| Formula | Space group | Method | Result |
|---|---|---|---|
| TlVSbI6 | P312 | r2SCAN+U+rVV10 | unit cell volume 365.8 Å³; number of formula units Z 1 |
| Cd2SSe | R-3m | PET-MAD-S 1.6 (machine-learned potential) | unit cell volume (hexagonal axes) 258.3 Å³; number of formula units Z 3; volume per atom 21.52 Å³ |
| Cu4Zn | P-6m2 | PET-OMAD-S (machine-learned potential) | unit cell volume 117.4 Å³; number of atoms in the cell 10; volume per atom 11.74 Å³ |
| BaLa | #65 | WC | unit cell volume (4 atoms) 168.5 Å³ |
| Ca2PbGeTe4 | Pm | r2SCAN+rVV10 | unit cell volume 251.7 Å³; number of formula units Z 1 |
| CaCu2Se2 | P-3m1 | GGA-PBEsol | unit cell volume (5 atoms) 94.32 Å³ |
| SrAg₂Te₂ | #164 | PET-OMAD-S (machine-learned potential) | unit cell volume 140.5 Å³; number of formula units Z 1 |
| GaBiO₄ | #65 | GGA-PBEsol | unit cell volume (Z = 2) 142.5 Å³ |